Computed values

compound & symmetry & method & conduction band edge spin splitting (HSE06+G0W0 with SOC) [eV] & SOC-corrected G₀W₀ bandgap (HSE06 starting point) [eV] & E(lowest empty d) − E_CBM (G₀W₀/HSE06 + SOC) [eV] \\
\hline
Ti3VO8 & C222 & spin-polarised G0W0 from HSE06 (with r2SCAN+U's spin-orbit coupling added) & 0.16 & 2.58 & 0.00 \\